Computed values

Sr4Sc2TaNbO12 (space group I4/mmm) was studied in PBEsol, where its conventional cell volume (40 atoms) equals 526.5 Å³.
Within PBEsol, Cu5Cd2Al (space group I4/mmm) is found to have a unit-cell volume of 218.7 Å³ and a number of formula units Z of 2.
Within r2SCAN+rVV10, SrMnSbAs (space group Imm2) is found to have a unit cell volume (16 atoms) of 405.1 Å³.
Within LDA, Co2GaGe2 (space group P-3m1) is found to have a conventional cell volume (Z = 1) of 65.03 Å³ and a volume per atom of 13.01 Å³.
half-Heusler LuNiSb (space group F-43m) was studied in r2SCAN, where its unit cell volume equals 241.1 Å³, its number of atoms in the cell equals 12 and its volume per atom equals 20.09 Å³.
Ra3Rh2H12 (space group P-3m1) was studied in r2SCAN, where its unit cell volume equals 248.4 Å³ and its number of atoms in the cell equals 17.
Within r2SCAN, La4Ga3Ge (space group Pmm2) is found to have a unit cell volume of 222.8 Å³ and a number of formula units Z of 1.
Within PBEsol, MgZn7S2O6 (space group P3m1) is found to have a conventional cell volume (16 atoms) of 215.1 Å³.
HgSc2SeTe3 (space group P1) was studied in revM06, where its volume of the conventional unit cell equals 245.8 Å³ and its number of formula units Z equals 1.
Cs2PbZn2S4 (space group C2/m) was studied in MACE-MPA-0 (machine-learned potential), where its cell volume equals 523.5 Å³, its number of atoms in the cell equals 18 and its volume per atom equals 29.08 Å³.
Within r2SCAN+rVV10, alpha-N (space group Pa-3) is found to have a unit cell volume (8 atoms) of 152.1 Å³ and a volume per atom of 19.01 Å³.
Within HISS+SOC, Be3Hg2ZnS6 (space group P3m1) is found to have a volume of the unit cell (12 atoms) of 221.4 Å³.
GeSbTe3 (space group C2/m) was studied in HSE06+D3, where its cell volume (Z = 4) equals 617.8 Å³.
Within HSE06+D3, W7S30 (space group P1) is found to have a conventional cell volume (37 atoms) of 802.9 Å³.
U2CoBiSb3 (space group P-4m2) was studied in r2SCAN+rVV10, where its unit cell volume (7 atoms) equals 176.7 Å³ and its volume per atom equals 25.24 Å³.
monoclinic TlGaSe2 (space group C2/c) was studied in r2SCAN+rVV10, where its unit-cell volume equals 1773 Å³ and its number of atoms in the cell equals 64.
CdZnTe2 (space group Cm) was studied in PBEsol, where its unit cell volume equals 493.9 Å³, its number of formula units Z equals 4 and its volume per atom equals 30.87 Å³.
PaMg2 (space group R-3m) was studied in r2SCAN, where its unit cell volume (hexagonal axes, 18 atoms) equals 439.2 Å³.
Ga2SeSTe (space group Cc) was studied in PBEsol, where its conventional cell volume equals 531.6 Å³ and its number of atoms in the cell equals 20.
Hf2GaN (space group P63/mmc) was studied in MACE-MPA-0 (machine-learned potential), where its unit cell volume equals 123.9 Å³, its number of atoms in the cell equals 8 and its volume per atom equals 15.49 Å³.
Mg2ZnAs2 (space group Ibam) was studied in PET-OMAD-S (machine-learned potential), where its volume of the unit cell equals 388.8 Å³ and its number of formula units Z equals 4.
Sr3VRuO7 (space group I4mm) was studied in PBE+U, where its cell volume equals 315.8 Å³ and its number of atoms in the cell equals 24.
LiCu2Ge (space group Fm-3m) was studied in PBEsol, where its unit cell volume equals 196.4 Å³ and its number of formula units Z equals 4.
MnN (space group P63mc) was studied in PBE, where its volume of the conventional unit cell equals 39.86 Å³ and its number of atoms in the cell equals 4.